Calculated properties

SrCF [C2/m, No. 12] was studied in r²SCAN + SOC, where its VB spin splitting equals 0.00 meV, its linear-in-k valence-band spin-splitting parameter equals 0.00 eV Å, its spin splitting of the conduction band equals 0.00 meV and its conduction-band spin-splitting coefficient α equals 0.00 eV Å.
Within r²SCAN+rVV10 with HSE06 band edges, SnS(100) on GaAs(110) is found to have a valence band offset (SnS relative to GaAs) of 0.166 eV and a conduction band offset (SnS relative to GaAs) of 0.0888 eV.